MACE-MPA-0 (machine-learned potential) run on nickel (I4/mmm, tetragonal) finished: volume of the conventional unit cell = 21.89 Å³, number of atoms in the cell = 2, volume per atom = 10.95 Å³
DFT (r2SCAN) run on Ti2Nb3Fe10Sn5 (I4/mmm) finished: volume of the conventional unit cell = 588.8 Å³, number of atoms in the cell = 40
hybrid DFT (HSE06) run on As4CuGaSi2 (I-4, tetragonal) finished: cell volume (16 atoms) = 338.4 Å³
optB88-vdW run on YPb3 (Pm-3m) finished: unit cell volume (4 atoms) = 120.5 Å³, volume per atom = 30.12 Å³
DFT (r2SCAN) run on Al3La2Si3 (P3m1, trigonal) finished: volume of the conventional unit cell (8 atoms) = 178.6 Å³, volume per atom = 22.33 Å³
DFT (PBE) run on Li6NiO6Sr (R-3m, rhombohedral) finished: unit-cell volume (hexagonal axes, Z = 3) = 390.6 Å³
SevenNet-l3i5 (machine-learned potential) run on Li2NaRh3S6 (R-3, rhombohedral) finished: volume of the unit cell (hexagonal axes) = 606.1 Å³, number of formula units Z = 3
DFT (PBE) run on C3Ge4Pb7 (R3m, rhombohedral) finished: volume of the conventional unit cell (hexagonal axes, 42 atoms) = 1137 Å³
DFT (PBEsol) run on B3 aluminium phosphide finished: unit-cell volume (8 atoms) = 164.3 Å³
DFT (PBEsol) run on AlGaInN3 (I2_12_12_1, orthorhombic) (remark: doubtful: a label or description may not fit the structure that was computed) finished: unit cell volume = 589.3 Å³, number of atoms in the cell = 48
DFT (PBE) run on Au2Ti (I4/mmm, tetragonal) finished: cell volume V (6 atoms) = 103.5 Å³
MACE-MPA-0 (machine-learned potential) run on delafossite CuO2Y (R-3m, rhombohedral) finished: cell volume V (hexagonal axes, Z = 3) = 191.0 Å³
DFT (r2SCAN) run on BaLi2Pd (Cmcm, orthorhombic) finished: unit cell volume = 407.3 Å³, number of atoms in the cell = 16
DFT (PBEsol) run on CuLaSe2 (Pmma, orthorhombic) finished: unit cell volume (8 atoms) = 210.8 Å³
HSEsol run on Ag16CdBe7Si8Te32 (I-4) finished: unit cell volume (Z = 2) = 3520 Å³
SevenNet-l3i5 (machine-learned potential) run on Co8NbRu4TaW2 (I4mm, tetragonal) finished: unit cell volume = 413.0 Å³, number of formula units Z = 2
DFT (PBEsol) run on VWGe4 (C2/m) finished: unit cell volume = 175.1 Å³, number of formula units Z = 2, volume per atom = 14.59 Å³
DFT (PBEsol) run on InNbSn4Th3 (Cmcm, orthorhombic) finished: conventional cell volume (Z = 4) = 927.0 Å³, volume per atom = 25.75 Å³
PBEsol+D3(BJ) run on wurtzite GaP (P63mc) finished: conventional cell volume = 80.46 Å³, number of atoms in the cell = 4
MACE-MPA-0 (machine-learned potential) run on S4WZr (P222_1, orthorhombic) finished: unit cell volume = 319.1 Å³, number of formula units Z = 2
MACE-MPA-0 (machine-learned potential) run on barium titanium oxide (C2/c, monoclinic) finished: volume of the conventional unit cell = 742.0 Å³, number of formula units Z = 8, volume per atom = 18.55 Å³
r²SCAN+rVV10 run on Ag3Te4TiTl (P-43m, cubic) finished: volume of the conventional unit cell = 297.0 Å³, number of formula units Z = 1
r²SCANh run on MoNb17O36Ti6 (P1, triclinic) finished: unit cell volume (Z = 1) = 777.0 Å³
DFT (LDA) run on La2Ag4ZnAl (R-3m) finished: volume of the unit cell (hexagonal axes) = 497.4 Å³, number of formula units Z = 3